Simulation summary

Within r²SCAN+U, Bi₂MnO₆Pd (R3, #146) is found to have a m* of holes parallel to the (001) plane of 2.9 m₀ and a mh* along c of 2.9 m₀.
CuAsSe2 (Pna21) was studied in r²SCAN, where its hole effective mass along the a axis equals 0.72 m₀, its mh* (∥ b) equals 1.2 m₀ and its mh* along c equals 1.2 m₀.
BaCl₆Zr (C2/c, #15) was studied in r²SCAN+rVV10, where its mh* at 20° from [101] equals 4.4 m₀, its mh* at 16° from [10−1] equals 5.8 m₀ and its mh* (∥ b) equals 16 m₀.
As₂FeH₆NO₈ (P-1, #2) was studied in r²SCAN+U, where its hole effective mass along the a axis equals 11 m₀.
SnSeS (P63mc) was studied in r²SCAN+rVV10, where its m* of holes parallel to the (001) plane equals 1.2 m₀ and its mh* along c equals 3.0 m₀.
Within r²SCAN, HO₅PSi (C2/c, #15) is found to have a mh* at 9° from [10−1] of 1.3 m₀, a mh* (∥ b) of 2.5 m₀ and a mh* at 9° from [101] of 3.0 m₀.
Within r²SCAN, Bi₂MoO₆ (Pbca, #61) is found to have a mh* (∥ b) of 1.7 m₀, a mh* along c of 2.1 m₀ and a hole effective mass along the a axis of 6.2 m₀.
C12H15N3O (P-1) was studied in r²SCAN+rVV10, where its hole mass 12° off the (010) normal equals 2.3 m₀ and its hole mass 10° off the a-axis equals 4.5 m₀.
AlBi₃O₆ (Cmc2₁, #36) was studied in r²SCAN, where its mh* along c equals 1.9 m₀, its mh* (∥ b) equals 2.4 m₀ and its hole effective mass along the a axis equals 3.5 m₀.
Within r²SCAN+rVV10, Tl2OsBr6 (I4/mmm) is found to have a m* of holes parallel to the (001) plane of 1.9 m₀.
Within r²SCAN+rVV10, H₅N₇ (P2₁/c, #14) is found to have a mh* (∥ b) of 5.0 m₀, a hole band mass in a direction inclined at 19° to [001] of 6.8 m₀ and a mh at 19° to the (100) plane normal of 22 m₀.
ordered Cs₂Rb₀.₅K₀.₅Bi (P-6m2, #187) was studied in r²SCAN+rVV10, where its m* of holes parallel to the (001) plane equals 1.8 m₀ and its mh* along c equals 2.8 m₀.
Within r²SCAN+U+rVV10, Cs₂NiO₂ (I4/mmm, #139) is found to have a m* of holes parallel to the (001) plane of 24 m₀ and a mh* along c of 15 m₀.
C9H18S2Te (P21) was studied in r²SCAN+rVV10, where its mh* (∥ b) equals 3.2 m₀ and its hole effective mass along the a axis equals 5.0 m₀.
Within r²SCAN, KLiO₅Si₂ (P2₁, #4) is found to have an effective mass of holes at 18° to the ab-plane normal of 13 m₀ and a mh* (∥ b) of 14 m₀.
Within r²SCAN+rVV10, AcLaNa₂Te₄ (P2/m, #10) is found to have a mh* (⊥ bc plane) of 0.52 m₀, a mh* along c of 1.9 m₀ and a mh* (∥ b) of 1.9 m₀.
BO₂Rb (R-3c, #167) was studied in r²SCAN, where its m* of holes parallel to the (001) plane equals 6.8 m₀ and its mh* along c equals 27 m₀.
anti-Ruddlesden-Popper Sr4P2O (I4/mmm) was studied in r²SCAN+rVV10, where its m* of holes parallel to the (001) plane equals 1.5 m₀ and its mh* along c equals 0.80 m₀.
Within r²SCAN, Cu₃LiO₂ (Ibam, #72) is found to have a mh* along c of 0.53 m₀, a hole effective mass along the a axis of 1.7 m₀ and a mh* (∥ b) of 5.7 m₀.
F₅ORb₃Ti (I4mm, #107) was studied in r²SCAN, where its m* of holes parallel to the (001) plane equals 19 m₀ and its mh* along c equals 6.9 m₀.
Within r²SCAN, wurtzite-stannite Ag₂GeS₄Zn is found to have a hole effective mass along the a axis of 0.40 m₀, a mh* along c of 2.5 m₀ and a mh* (∥ b) of 3.2 m₀.
Within r²SCAN+rVV10, ordered Ba₁.₅Ca₀.₅PBr (Cm, #8) is found to have a mh* along c of 4.7 m₀, a mh* (∥ b) of 4.8 m₀ and a mh* (⊥ bc plane) of 27 m₀.
Within r²SCAN+rVV10, C8H14N2O7S2 (P2/c) is found to have a hole effective mass along the a axis of 7.9 m₀ and a mh* (∥ b) of 15 m₀.
Within r²SCAN, BiKO₅Ra₂ (Immm, #71) is found to have a mh* along c of 2.9 m₀, a hole effective mass along the a axis of 3.1 m₀ and a mh* (∥ b) of 4.4 m₀.
Within r²SCAN, H₃O₃Yb (R-3, #148) is found to have a m* of holes parallel to the (001) plane of 6.4 m₀ and a mh* along c of 6.2 m₀.
Within r²SCAN, AlO₆SbTh (P312, #149) is found to have a m* of holes parallel to the (001) plane of 2.6 m₀ and a mh* along c of 2.6 m₀.
Na2NbO2(AsO4) (C2/c) was studied in r²SCAN, where its hole mass 7° off the a-axis equals 5.9 m₀, its mh* (∥ b) equals 10 m₀ and its effective mass of holes at 7° to the ab-plane normal equals 32 m₀.
Within r²SCAN+rVV10, GaISb (C2/m, #12) is found to have a hole mass 11° off the a-axis of 0.12 m₀, an effective mass of holes at 11° to the ab-plane normal of 0.65 m₀ and a mh* (∥ b) of 0.77 m₀.
Al₂As₄Ba₃ (C2/c, #15) was studied in r²SCAN+rVV10, where its effective mass of holes at 10° to the ab-plane normal equals 0.20 m₀, its mh* (∥ b) equals 1.3 m₀ and its hole mass 10° off the a-axis equals 2.4 m₀.
Within r²SCAN+rVV10, Br₃NbSe (P2/c, #13) is found to have a hole mass 17° off the a-axis of 1.4 m₀, an effective mass of holes at 17° to the ab-plane normal of 2.2 m₀ and a mh* (∥ b) of 5.6 m₀.
Within r²SCAN+rVV10, C₂H₈Li₂N₈O₈ (C2/c, #15) is found to have a mh* at 4° from [10−1] of 0.52 m₀ and a mh at 30° to the (100) plane normal of 2.3 m₀.
Within r²SCAN+rVV10, ClSSrTl (R3m, #160) is found to have a m* of holes parallel to the (001) plane of 1.7 m₀ and a mh* along c of 0.57 m₀.